{"compound": "HfNbMnFe", "space_group": "P4mm", "method": "DFT (r2SCAN)", "elastic stiffness constant C11 [GPa]": 371, "elastic stiffness constant C12 [GPa]": 94.8, "elastic stiffness constant C13 [GPa]": 93.9, "elastic stiffness constant C33 [GPa]": 369, "elastic stiffness constant C44 [GPa]": 66.1, "elastic stiffness constant C66 [GPa]": 71.6}
{"compound": "Na1 O4 Si1 Yb1", "space_group": "Pnma", "method": "DFT (r2SCAN)", "elastic stiffness constant C11 [GPa]": 186, "elastic stiffness constant C12 [GPa]": 77.1, "elastic stiffness constant C13 [GPa]": 75.7, "elastic stiffness constant C22 [GPa]": 179, "elastic stiffness constant C23 [GPa]": 67.0, "elastic stiffness constant C33 [GPa]": 182}
{"compound": "Ca1 F4 Sr1", "space_group": "R-3m", "method": "DFT (r2SCAN)", "elastic stiffness constant C11 [GPa]": 126, "elastic stiffness constant C12 [GPa]": 56.8, "elastic stiffness constant C13 [GPa]": 59.0, "elastic stiffness constant C33 [GPa]": 128, "elastic stiffness constant C44 [GPa]": 44.3, "elastic stiffness constant C14 [GPa]": 7.1}
{"compound": "Bi1 C2 S1 Y4", "space_group": "P-6m2", "method": "DFT (r2SCAN)", "elastic stiffness constant C11 [GPa]": 180, "elastic stiffness constant C12 [GPa]": 57.8, "elastic stiffness constant C13 [GPa]": 49.7, "elastic stiffness constant C33 [GPa]": 182, "elastic stiffness constant C44 [GPa]": 53.0}
{"compound": "Ru2CrSn", "space_group": "Fm-3m", "method": "DFT (r2SCAN)", "elastic stiffness constant C11 [GPa]": 360, "elastic stiffness constant C12 [GPa]": 150, "elastic stiffness constant C44 [GPa]": 147}
{"compound": "diiron carbide", "space_group": "Pnnm", "method": "DFT (r2SCAN)", "elastic stiffness constant C44 [GPa]": 86.3, "elastic stiffness constant C55 [GPa]": 113, "elastic stiffness constant C66 [GPa]": 139}
{"compound": "Ba1 P1", "space_group": "C2/m", "method": "r²SCAN+rVV10", "elastic stiffness constant C46 [GPa]": -6.8}
{"compound": "Al11 Zr5", "space_group": "P4mm", "method": "DFT (r2SCAN)", "elastic stiffness constant C11 [GPa]": 204, "elastic stiffness constant C12 [GPa]": 66.6, "elastic stiffness constant C13 [GPa]": 56.4, "elastic stiffness constant C33 [GPa]": 211, "elastic stiffness constant C44 [GPa]": 91.4, "elastic stiffness constant C66 [GPa]": 89.5}